First-principles data

When Ti5NbRh6 in No. 71 is calculated with r2SCAN, the lightness (L*) is 79, the a* is 3, the colour coordinate b* is 4 and the chroma in the CIE L*a*b* colour space is 5.
We ran r2SCAN on Ag4Zn5Ga2 in No. 12 and found that its lightness (L*) is 92, its a* is 0.00, its colour coordinate b* is 1 and its chroma in the CIE L*a*b* colour space is 1.
When Ca5Pt4Au in No. 123 is calculated with r2SCAN, the lightness (L*) is 87, the a* is 0.00, the colour coordinate b* is 10 and the chroma in the CIE L*a*b* colour space is 10.
When Ca2AgIn in No. 123 is calculated with r2SCAN, the lightness (L*) is 74, the a* is 8, the colour coordinate b* is -3 and the chroma in the CIE L*a*b* colour space is 9.
We ran r2SCAN on L21 Pd2MnGe and found that its lightness (L*) is 70, its a* is 10, its colour coordinate b* is 7 and its chroma in the CIE L*a*b* colour space is 13.
We ran r2SCAN on FeCo2InC in No. 123 and found that its lightness (L*) is 75, its a* is -2, its colour coordinate b* is 11 and its chroma in the CIE L*a*b* colour space is 12.
We ran r2SCAN on Y4CAsS2 in No. 139 and found that its lightness (L*) is 60, its a* is 4, its colour coordinate b* is 5 and its chroma in the CIE L*a*b* colour space is 6.
When CaMg3Rh in No. 11 is calculated with r2SCAN, the lightness (L*) is 84, the a* is 3, the colour coordinate b* is 3 and the chroma in the CIE L*a*b* colour space is 4.
We ran r2SCAN+rVV10 on Bi3TeS2 in No. 164 and found that its lightness (L*) is 76, its a* is 1, its colour coordinate b* is -9 and its chroma in the CIE L*a*b* colour space is 9.
When Ti3NiIr2GaAl2 in No. 38 is calculated with r2SCAN, the lightness (L*) is 78, the a* is 2, the colour coordinate b* is 0.00 and the chroma in the CIE L*a*b* colour space is 2.
We ran r2SCAN on SrAg3In in Imma and found that its lightness (L*) is 90, its a* is -3, its colour coordinate b* is 9 and its chroma in the CIE L*a*b* colour space is 9.
When Dy2RhSi3 in No. 194 is calculated with r2SCAN, the lightness (L*) is 75, the a* is 1, the colour coordinate b* is 4 and the chroma in the CIE L*a*b* colour space is 4.
When Tb3Tl5 in No. 63 is calculated with r2SCAN, the lightness (L*) is 81, the a* is 1, the colour coordinate b* is 2 and the chroma in the CIE L*a*b* colour space is 2.
When Sc2CuAu in No. 225 is calculated with r2SCAN, the lightness (L*) is 63, the a* is 19, the colour coordinate b* is 4 and the chroma in the CIE L*a*b* colour space is 20.
We ran r2SCAN on RhCu6 in No. 166 and found that its lightness (L*) is 85, its a* is 0.00, its colour coordinate b* is 4 and its chroma in the CIE L*a*b* colour space is 4.
When MgAu2Bi in No. 123 is calculated with r2SCAN, the lightness (L*) is 85, the a* is 3, the colour coordinate b* is 1 and the chroma in the CIE L*a*b* colour space is 3.
We ran r2SCAN+rVV10 on La2SnSe5 in No. 55 and found that its lightness (L*) is 63, its a* is 1, its colour coordinate b* is -2 and its chroma in the CIE L*a*b* colour space is 2.
When SrLa2Ge6 in No. 191 is calculated with r2SCAN, the lightness (L*) is 80, the a* is -1, the colour coordinate b* is 3 and the chroma in the CIE L*a*b* colour space is 3.
When Ta3C2 in No. 167 is calculated with r2SCAN, the lightness (L*) is 78, the a* is -4, the colour coordinate b* is 4 and the chroma in the CIE L*a*b* colour space is 6.
When Sr2MgSbO6 in No. 148 is calculated with r2SCAN, the lightness (L*) is 20, the a* is -5, the colour coordinate b* is -14 and the chroma in the CIE L*a*b* colour space is 14.
We ran r2SCAN on ZrNi4Cd in No. 216 and found that its lightness (L*) is 78, its a* is 8, its colour coordinate b* is 2 and its chroma in the CIE L*a*b* colour space is 8.
We ran r2SCAN on Mg12ZnGa3 in No. 123 and found that its lightness (L*) is 92, its a* is 2, its colour coordinate b* is 1 and its chroma in the CIE L*a*b* colour space is 2.
We ran r2SCAN on CaLaPdPt in No. 216 and found that its lightness (L*) is 76, its a* is -6, its colour coordinate b* is 9 and its chroma in the CIE L*a*b* colour space is 11.
When ScZr3Zn4 in No. 123 is calculated with r2SCAN, the lightness (L*) is 79, the a* is -3, the colour coordinate b* is 4 and the chroma in the CIE L*a*b* colour space is 5.